Computed values

NaSrRhF₆ (space group P312)
functional: hybrid DFT (HSE06)
cell volume: 137.5 Å³
number of atoms in the cell: 9

ScCoPt₂ (space group I4/mmm)
functional: DFT (r2SCAN)
cell volume: 121.5 Å³
number of atoms in the cell: 8
volume per atom: 15.19 Å³